Calculated properties

compound; symmetry; functional; remark; total spin moment per formula unit [μB]
Mg2BN2Br; C2/c, monoclinic; r2SCAN+rVV10; -; 0.00
Sc2S3; Cm; r2SCAN+rVV10; -; 0.00
Bi4Ti9O18; P-1, triclinic; DFT-PBEsol; -; 0.00
LiMnH3; Pmmn, orthorhombic; DFT-r2SCAN; the magnetic order is undecided; 3.0
NaNbN2; P63/mmc, hexagonal; DFT-r2SCAN; -; 0.00
Ti4Ni2As3; Amm2, orthorhombic; r2SCAN+rVV10; -; 0.00
NbVO4; C2/m, monoclinic; r2SCAN+U; -; 0.00
MnFeRh2; P4/mmm; DFT-r2SCAN; -; 9.15